DFT results

alpha-Ti [P63/mmc] by MEAM (force field) => unit cell volume 35.21 Å³, number of atoms in the cell 2
Au2Cu3InSn6 [P-3m1] by DFT-PBEsol => unit cell volume 253.9 Å³, number of atoms in the cell 12, volume per atom 21.16 Å³
cubic SrF2 [Fm-3m] by r2SCAN+rVV10 => cell volume V (Z = 4) 192.4 Å³
LiTl2VO4 [Cmc2_1] by DFT-r2SCAN => cell volume (32 atoms) 530.6 Å³
MnP4O11 [P2_1/c] by r2SCAN+U => unit cell volume (Z = 4) 887.7 Å³
Li3SrP2 [C2/m] by DFT-r2SCAN => cell volume V 439.2 Å³, number of formula units Z 4
SrAuPdSi2 [I-4m2] by TM => unit cell volume (Z = 2) 186.6 Å³, volume per atom 18.66 Å³
SnSiO4 [I4_1/a] by optB88-vdW => unit cell volume 247.5 Å³, number of formula units Z 4